Computed values

[r2SCAN] LiB6O9F (Pna21): field gradient Vzz (Li) = 0.091 ×10²¹ V/m², field gradient's asymmetry (Li) = 0.79, quadrupole coupling size (Li) = 0.088 MHz, highest NQR line (Li) = 0.048 MHz, field gradient Vzz (F) = 14.0 ×10²¹ V/m², field gradient's asymmetry (F) = 0.11
[r²SCAN+rVV10] K2AuAlCl6 (No. 5): field gradient Vzz (K) = 1.65 ×10²¹ V/m², field gradient's asymmetry (K) = 0.30, quadrupole coupling size (K) = 2.40 MHz, highest NQR line (K) = 1.22 MHz, field gradient Vzz (Al) = -0.31 ×10²¹ V/m², field gradient's asymmetry (Al) = 0.65
[r2SCAN] NaBiO2 (No. 13): field gradient Vzz (Na) = -1.04 ×10²¹ V/m², field gradient's asymmetry (Na) = 0.17, quadrupole coupling size (Na) = 2.62 MHz, highest NQR line (Na) = 1.32 MHz, field gradient Vzz (Bi) = -59.5 ×10²¹ V/m², field gradient's asymmetry (Bi) = 0.73
[r2SCAN] ScPdGa (No. 194): field gradient Vzz (Sc) = -0.35 ×10²¹ V/m², field gradient's asymmetry (Sc) = 0.00, quadrupole coupling size (Sc) = 1.89 MHz, highest NQR line (Sc) = 0.404 MHz, field gradient Vzz (Pd) = 14.1 ×10²¹ V/m², field gradient's asymmetry (Pd) = 0.00